First-principles data

WPt5 (space group P4/mmm) was studied in PET-OMat-S (machine-learned potential), where its ΔEf equals -0.16 eV atom⁻¹. Within r2SCAN with HSE06 band edges, Al_Si in potassium disilicate (K2Si2O5) (space group Cc) (site 4a at 0.1 0.27 0.22) is found to have a number of unpaired electrons (q = 0) of 1 and a number of unpaired electrons (q = -1) of 0.00.